DFT results

Q: What does CHGNet 0.3.0+D3(BJ) (machine-learned potential) give for Cd2SeS (P-4m2, #115)?
A: The unit cell volume is 107.6 Å³, the number of formula units Z is 1 and the volume per atom is 26.89 Å³.